DFT results

With r²SCAN+rVV10, we obtain for tetragonal K2CaZr(C2O4)4·8H2O [I-4, no. 82] an energy above the ground-state hull of 35 meV/atom, a cohesive energy of the solid of 4.89 eV/atom and a volumetric mass density of 2.12 g/cm³. Calculations on orthorhombic LiHgI3 [Cmc21, no. 36] with r²SCAN+rVV10 yield an energy above the ground-state hull of 4 meV/atom, a cohesive energy of the solid of 2.09 eV/atom, a volumetric mass density of 5.63 g/cm³ and a formation energy per atom including spin-orbit coupling of -0.735 eV/atom. With DFT (r2SCAN), we obtain for orthorhombic CsPdAlF6 [Pnma, no. 62] an energy above the ground-state hull of 0.0 meV/atom, a cohesive energy of the solid of 4.45 eV/atom and a volumetric mass density of 4.56 g/cm³. With r²SCAN+rVV10, we obtain for In2SiF6 [Fmmm] an energy above the ground-state hull of 0.0 meV/atom, a cohesive energy of the solid of 4.49 eV/atom and a volumetric mass density of 4.35 g/cm³. Calculations on monoclinic Sr6Co4O13 [C2/m, no. 12] with r²SCAN+U yield an energy above the ground-state hull of 19 meV/atom and a volumetric mass density of 5.36 g/cm³. With DFT (r2SCAN), we obtain for K2Ca(CO3)2 [R-3m] an energy above the ground-state hull of 0.0 meV/atom, a cohesive energy of the solid of 5.45 eV/atom and a volumetric mass density of 2.63 g/cm³. Experiment gives it a density of 2.61 g/cm³ (bütschliite, X-ray density). Calculations on tetragonal CdIn2SnBr6 [P4mm, no. 99] with r²SCAN+rVV10 yield an energy above the ground-state hull of 99 meV/atom, a cohesive energy of the solid of 2.67 eV/atom, a volumetric mass density of 4.39 g/cm³ and a formation energy per atom including spin-orbit coupling of -0.758 eV/atom. With DFT (r2SCAN), we obtain for PbFCl-type NdSF (remark: 4f levels left out) an energy above the ground-state hull of 0.0 meV/atom and a volumetric mass density of 6.01 g/cm³. In the lab, NdSF (P4/nmm) shows a density of 6.1 g/cm³ (tetragonal PbFCl type, 298 K, directly measured, not X-ray). With r²SCAN+rVV10, we obtain for allochalcoselite (PbCu6O2(SeO3)2Cl5) an energy above the ground-state hull of 16 meV/atom, a cohesive energy of the solid of 3.74 eV/atom, a volumetric mass density of 4.71 g/cm³ and a formation energy per atom including spin-orbit coupling of -0.877 eV/atom. In experiments on it, the density is 4.606 g/cm³ (allochalcoselite, monoclinic, calculated from X-ray cell). With r²SCAN+U, we obtain for monoclinic KFe(SO4)F [C2/c, no. 15] an energy above the ground-state hull of 0.0 meV/atom and a volumetric mass density of 3.15 g/cm³. Calculations on trigonal Li3GdSb2 [P-3m1, no. 164] with DFT (r2SCAN) yield an energy above the ground-state hull of 0.0 meV/atom, a cohesive energy of the solid of 3.27 eV/atom, a volumetric mass density of 5.39 g/cm³ and a formation energy per atom including spin-orbit coupling of -0.964 eV/atom. Calculations on monoclinic NbV3O8 [Cm, no. 8] with r²SCAN+U yield an energy above the ground-state hull of 30 meV/atom and a volumetric mass density of 4.25 g/cm³. Calculations on MgGaRhO4 [P4122] with DFT (r2SCAN) yield an energy above the ground-state hull of 9 meV/atom, a cohesive energy of the solid of 5.00 eV/atom and a volumetric mass density of 5.76 g/cm³. With r²SCAN+rVV10, we obtain for triclinic TlZrPS5 [P-1, no. 2] an energy above the ground-state hull of 0.0 meV/atom, a cohesive energy of the solid of 4.35 eV/atom, a volumetric mass density of 4.01 g/cm³ and a formation energy per atom including spin-orbit coupling of -0.921 eV/atom. With r²SCAN+rVV10, we obtain for hexagonal Ba2Mn2Sb2O [P63/mmc, no. 194] an energy above the ground-state hull of 0.0 meV/atom, a cohesive energy of the solid of 4.23 eV/atom, a volumetric mass density of 5.64 g/cm³ and a formation energy per atom including spin-orbit coupling of -1.398 eV/atom. With r²SCAN+rVV10, we obtain for C26H29HgNO3 [P1] an energy above the ground-state hull of 208 meV/atom, a cohesive energy of the solid of 4.79 eV/atom, a volumetric mass density of 1.88 g/cm³ and a formation energy per atom including spin-orbit coupling of -0.086 eV/atom. Calculations on monoclinic KSO2Cl [P21, no. 4] with DFT (r2SCAN) yield an energy above the ground-state hull of 46 meV/atom, a cohesive energy of the solid of 3.70 eV/atom and a volumetric mass density of 1.99 g/cm³. Calculations on monoclinic BaGe2F6 [C2/c, no. 15] with DFT (r2SCAN) yield an energy above the ground-state hull of 103 meV/atom, a cohesive energy of the solid of 4.57 eV/atom and a volumetric mass density of 4.41 g/cm³. Calculations on orthorhombic WOTe7Cl5 [Pcca, no. 54] with r²SCAN+rVV10 yield an energy above the ground-state hull of 8 meV/atom, a cohesive energy of the solid of 3.21 eV/atom, a volumetric mass density of 5.11 g/cm³ and a formation energy per atom including spin-orbit coupling of -0.680 eV/atom. With r²SCAN+U, we obtain for triclinic CsCo(SeO4)2 [P-1, no. 2] an energy above the ground-state hull of 9 meV/atom and a volumetric mass density of 4.03 g/cm³. Calculations on monoclinic SrAl2GeO6 [C2/c, no. 15] with DFT (r2SCAN) yield an energy above the ground-state hull of 60 meV/atom, a cohesive energy of the solid of 5.85 eV/atom and a volumetric mass density of 3.71 g/cm³. With DFT (r2SCAN), we obtain for orthorhombic NaTl3Nb4O9(PO4)2 [Ama2, no. 40] an energy above the ground-state hull of 0.0 meV/atom, a cohesive energy of the solid of 5.75 eV/atom, a volumetric mass density of 5.71 g/cm³ and a formation energy per atom including spin-orbit coupling of -2.470 eV/atom. With r²SCAN+rVV10, we obtain for monoclinic BaBi2O4 [C2/m, no. 12] an energy above the ground-state hull of 0.0 meV/atom, a cohesive energy of the solid of 4.55 eV/atom, a volumetric mass density of 7.80 g/cm³ and a formation energy per atom including spin-orbit coupling of -1.774 eV/atom. Calculations on Na2PaTaN4 [P2/m] with DFT (r2SCAN) yield an energy above the ground-state hull of 53 meV/atom, a cohesive energy of the solid of 5.68 eV/atom, a volumetric mass density of 7.82 g/cm³ and a formation energy per atom including spin-orbit coupling of -1.234 eV/atom.